Simulation summary

Formula & Space group & Method & Result \\
\hline
Ac$_{2}$BiO$_{2}$ & No. 139 & DFT (r2SCAN) & unit cell volume (Z = 2) 261.0 Å³; volume per atom 26.10 Å³ \\
cubic ZrN & - & PW91 & unit cell volume 97.60 Å³; number of atoms in the cell 8; volume per atom 12.20 Å³ \\
InGa$_{3}$BAs$_{5}$ & No. 160 & mBEEF & unit cell volume (hexagonal axes, Z = 3) 663.0 Å³ \\
HfO$_{2}$ & No. 60 & hybrid DFT (HSE06) & unit cell volume 145.0 Å³; number of atoms in the cell 12; volume per atom 12.08 Å³ \\